| Crystal | Symmetry | Method | Optical permittivity ε_opt | Refractive index | Linear birefringence | Normal-incidence reflectance below the band gap | αel [Å³ per formula unit] |
|---|---|---|---|---|---|---|---|
| CuZnCoF6 | C2/c | HSE06 hybrid DFT | 2.45 | 1.56 | 0.044 | 0.048 | 7.97 |